{"compound": "BaAg2Bi2", "space_group": "P4/nmm, no. 129", "method": "r2SCAN+rVV10", "Ba 5d contribution to N(EF) in states per eV per Ba atom": 0.24, "Ag 4d contribution to N(EF) in states per eV per Ag atom": 0.077, "Bi 6s contribution to N(EF) in states per eV per Bi atom": 0.021, "Bi 6p contribution to N(EF) in states per eV per Bi atom": 0.51}
{"compound": "FePd4Cu", "space_group": "Cmmm, no. 65", "method": "r²SCAN", "Fe 3d contribution to N(EF) in states per eV per Fe atom": 0.66, "Pd 4d contribution to N(EF) in states per eV per Pd atom": 0.35, "Cu 3d contribution to N(EF) in states per eV per Cu atom": 0.16}
{"compound": "YZrPt6", "space_group": "P4/mmm", "method": "r²SCAN", "Y 4d contribution to N(EF) in states per eV per Y atom": 0.095, "Zr 4d contribution to N(EF) in states per eV per Zr atom": 0.12, "Pt 5d contribution to N(EF) in states per eV per Pt atom": 0.44}
{"compound": "rock-salt NbC", "method": "r²SCAN", "Nb 4d contribution to N(EF) in states per eV per Nb atom": 0.51, "C 2p contribution to N(EF) in states per eV per C atom": 0.16}